{"compound": "Ag2MnHCl6", "space_group": "Pnnm", "method": "r2SCAN+U", "H–Cl nearest-neighbor distance [Å]": 1.57, "Mn–Cl nearest-neighbor distance [Å]": 2.32, "Ag–Cl nearest-neighbor distance [Å]": 2.65}
{"compound": "FeIn(AsO4)2", "space_group": "I-4m2", "method": "r2SCAN+U", "ΔH_f [eV per atom]": -1.54}
{"compound": "K5Ti3F14", "space_group": "P4/mnc", "method": "r2SCAN+U", "remark": "the magnetic order is undecided", "net spin moment [μB/atom]": 0.14}
{"compound": "RbCeHgTe3", "space_group": "Cmcm", "method": "r2SCAN+rVV10", "net spin moment [μB/atom]": 0.00}
{"compound": "BaBiBS4", "space_group": "C2/m", "system": "point defect La_{Ba}", "method": "r2SCAN with HSE06 band edges", "remark": "further charges may be stable", "ZPL of the conduction-band-to-defect transition (initial charge state +2) [eV]": 2.07, "reorganisation energy λ for electron capture by a centre of charge +2 [eV]": 0.48, "average phonon energy for electron capture in charge state +2 [meV]": 32, "S (Huang–Rhys, lower bound) for e⁻ capture at q = +2": 14.7, "classical barrier for electron capture by multiphonon emission at a center of charge +2 [eV]": 1.33, "peak emission energy E_em for electron capture at charge +2 (if radiative) [eV]": 1.60}
{"compound": "Na2Li6PtO6", "space_group": "R-3", "method": "r²SCAN", "Li–O nearest-neighbor distance [Å]": 1.90, "Pt–O nearest-neighbor distance [Å]": 2.09, "Na–O nearest-neighbor distance [Å]": 2.30}
{"compound": "CrFe5Al2", "space_group": "I4/mmm", "method": "PBEsol", "a-axis lattice constant [Å]": 3.939, "cell length c [Å]": 11.32, "crystal density [g/cm³]": 7.284, "⟨d_NN⟩ [Å]": 2.404, "minimum first-shell distance around Al [Å]": 2.465, "distance from Al to its farthest first-shell neighbor [Å]": 2.836}
{"compound": "BiCrTeO6", "space_group": "P-31c", "system": "at 300 K", "method": "r2SCAN+U", "ω at 50% κ_ph accumulation (100 nm grains) [cm^-1]": 96, "ω at 90% κ_ph accumulation (100 nm grains) [cm^-1]": 332}
{"compound": "Sr4Al6O12Se", "space_group": "I-43m", "system": "n-type carriers", "method": "HSE06 + SOC", "Seebeck coefficient at 600 K and a carrier concentration of 1e+18 cm⁻³ [uV/K]": -470, "Seebeck coefficient at 600 K and a carrier concentration of 1e+19 cm⁻³ [uV/K]": -275, "Seebeck coefficient at 600 K and a carrier concentration of 1e+20 cm⁻³ [uV/K]": -107}
{"compound": "La4Rh3(211)", "space_group": "I-43d", "system": "outermost layer La, subsurface La and Rh", "method": "r²SCAN", "work function φ [eV]": 2.30}
{"compound": "CaAs2O6", "space_group": "P-31m", "system": "temperature: 300", "method": "Boltzmann equation in r2SCAN", "lattice thermal conductivity (κ_xx + κ_yy + κ_zz)/3 at 300 K (r2SCAN, BTE) [W m⁻¹ K⁻¹]": 17.15, "smallest eigenvalue of the κ_L tensor at 300 K (r2SCAN-BTE) [W m⁻¹ K⁻¹]": 7.80, "anisotropy factor κ_lat(max)/κ_lat(min) at T = 300 K from the BTE with the r2SCAN meta-GGA": 2.80, "r2SCAN BTE mode-averaged phonon linewidth normalized by frequency at 300 K [%]": 0.85, "off-diagonal share of the lattice thermal conductivity at 300 K from r2SCAN Boltzmann transport [%]": 1.91}
{"compound": "KSnAs", "space_group": "P63mc", "method": "LDA", "harmonic mean of the directional hole effective masses [m_0]": 0.276}
{"compound": "Ni2TiSi", "space_group": "P63/mmc", "method": "r²SCAN", "shear modulus [GPa]": 105, "Young's modulus of elasticity [GPa]": 267, "Poisson's ratio": 0.28, "crystal density [g/cm³]": 6.50, "bulk modulus B [GPa]": 200, "universal anisotropy factor A_U": 0.14}
{"compound": "Cd2(SO4)(OH)2", "space_group": "C2/c", "system": "point defect O_{i}", "method": "DD-RSH-CAM", "E(2+/+) - E_VBM [eV]": 1.26, "E_CBM - E(2+/+) [eV]": 5.65, "E(+/0) - E_VBM [eV]": 2.77, "E_CBM - E(+/0) [eV]": 4.15, "E(0/2-) - E_VBM [eV]": 5.23, "E_CBM - E(0/2-) [eV]": 1.68}
{"compound": "Rb2CoPd2S4", "space_group": "Fmmm", "method": "r2SCAN+rVV10", "cell volume per atom [Å³/atom]": 23.5}
{"compound": "PbGe4O9 (lead tetragermanate)", "space_group": "C2", "method": "r²SCAN", "remark": "signs depend on the cell's orientation", "piezoelectric modulus e34 [C/m2]": -0.44, "piezoelectric modulus e36 [C/m2]": -0.43}
{"compound": "Ca2Pt3In", "space_group": "R-3m", "method": "r²SCAN", "ρ × λ (worst axis) [×10⁻¹⁶ Ω m²]": 19.1}
{"compound": "O1-NiO2", "space_group": "P-3m1", "system": "at 600 K", "method": "r2SCAN+U+rVV10", "frequency ω at which the normalized cumulative κ_L reaches 50% [cm^-1]": 184, "frequency ω at which the normalized cumulative κ_L reaches 90% [cm^-1]": 345}
{"compound": "cubic CdTe(111)B covered by trigonal CaMg2N2(0001)", "method": "r2SCAN+rVV10", "ideal work of separation (W_sep) [J/m2]": 0.80, "shortest film–substrate distance [Å]": 2.16, "interface dipole potential step ΔV [eV]": -0.85}
{"compound": "BaIn2", "space_group": "Imma", "system": "+0.75% biaxial strain in the (001) plane", "method": "PBEsol", "cell volume per atom [Å³/atom]": 31.4}
{"compound": "Ca2Cu3", "space_group": "P-3m1", "method": "vdW-DF-cx", "B_0 [GPa]": 43}
{"compound": "CaFe2Al3", "space_group": "P4/mmm", "system": "+2.25% shear strain between [110] and [001]", "method": "HSE06", "lowest ω_opt(Γ) (< 0 if imaginary) [cm^-1]": 107.0}
{"compound": "InAl5P3N3", "space_group": "P3m1", "method": "HISS", "computed E_g^dir [eV]": 0.568}
{"compound": "HfRh2Ga", "space_group": "I4/mmm", "method": "r²SCAN", "remark": "doubtful", "ω_p (basal plane) [eV]": 1.960}